Within ensemble Monte Carlo (on r2SCAN's valleys corrected by HSE06), chalcopyrite CuGaS₂ is found to have a fall of the electrons' velocity between the field of its maximum and twice that field of 30 %, a maximum drift velocity of electrons of 1.74 10⁷ cm/s, a field at which electrons reach 90% of their maximum velocity of 27 kV/cm, an electron mobility along the field by Monte Carlo of 1000 cm²/(V s), a field at the electrons' peak velocity of 38 kV/cm and a mean energy of electrons at 100 kV/cm of 0.635 eV.